DFT results

r2SCAN meta-GGA run on orthorhombic Ca2MgCu2 (Immm) finished: elastic constant C11 = 64.4 GPa, elastic constant C12 = 38.1 GPa, elastic constant C13 = 36.8 GPa, elastic constant C22 = 67.6 GPa, elastic constant C23 = 24.5 GPa, elastic constant C33 = 53.9 GPa
r2SCAN+rVV10 run on triclinic C18H10Cl8CuF4N2S2 (P-1) finished: elastic constant C24 = 2.2 GPa, elastic constant C25 = -2.4 GPa, elastic constant C26 = -2.2 GPa, elastic constant C34 = 4.3 GPa, elastic constant C35 = 2.6 GPa, elastic constant C36 = 2.4 GPa
r2SCAN meta-GGA run on orthorhombic Co4Al3Ge (Pmmm) finished: elastic constant C11 = 284 GPa, elastic constant C12 = 130 GPa, elastic constant C13 = 133 GPa, elastic constant C22 = 348 GPa, elastic constant C23 = 83.6 GPa, elastic constant C33 = 351 GPa
r2SCAN meta-GGA run on YGe2 (Cmmm) finished: elastic constant C55 = 57.8 GPa, elastic constant C66 = 24.3 GPa
r2SCAN+U run on BaNiF5 (P212121) finished: elastic constant C44 = 30.9 GPa, elastic constant C55 = 21.1 GPa, elastic constant C66 = 37.5 GPa
r2SCAN meta-GGA run on cubic VMoZn4 (F-43m) finished: elastic constant C11 = 263 GPa, elastic constant C12 = 61.8 GPa, elastic constant C44 = 89.4 GPa
r2SCAN meta-GGA run on trigonal YHf2N3 (P-3m1) finished: elastic constant C11 = 460 GPa, elastic constant C12 = 119 GPa, elastic constant C13 = 142 GPa, elastic constant C33 = 440 GPa, elastic constant C44 = 184 GPa, elastic constant C14 = 25.8 GPa
r2SCAN meta-GGA run on La7GdO12 (I212121) finished: elastic constant C44 = 50.7 GPa, elastic constant C55 = 50.5 GPa, elastic constant C66 = 51.6 GPa